First-principles data

- C4Cl3CoGeO4 (space group R3): rev-vdW-DF2 volume of the conventional unit cell (hexagonal axes, 39 atoms) 755.2 Å³